Computed values

Formula & Space group & Case & Theory & Result \\
\hline
SrZr2VN5 & #62 & - & PET-MAD, harmonic, on a structure that the potential relaxed and DFT didn't & upper edge divided by lower edge of the lowest-frequency gap in the phonon spectrum computed with a machine-learning force field (1 without a gap) 1.03; zero-point vibrational energy (ZPVE) from a machine-learning interatomic potential 68.2 meV/atom; S_vib (298 K, MLIP) 167.4 J/(mol K) \\
AlB2-type VB2 & - & (10-11) facet, 15.6 Å film & PBEsol+DMFT & γ 2.871 mJ/(mol K²) \\
CrCo4 & #87 & (110) facet, 3.9 Å film & PBEsol+DMFT & γ 106.00 mJ/(mol K²) \\
Mo2O3 & #167 & +0.5% uniaxial strain along [11-20] & PBEsol+DMFT & γ 1.190 mJ/(mol K²) \\